Formula, Symmetry, Method, Remark, Negative of the reaction energy for O2 uptake [eV per molecule]
HfS5SeZr, Pm, r2SCAN+rVV10, the crystal is unstable, 6.92